First-principles data

r2SCAN run on Co2ZrGe [Fm-3m] finished: nearest-neighbour bond length d(Co–Ge) = 2.61 Å, nearest-neighbour bond length d(Co–Zr) = 2.61 Å
r2SCAN+rVV10 run on Ba3SbP [Cmmm] finished: nearest-neighbour bond length d(Ba–P) = 3.14 Å, nearest-neighbour bond length d(Ba–Sb) = 3.43 Å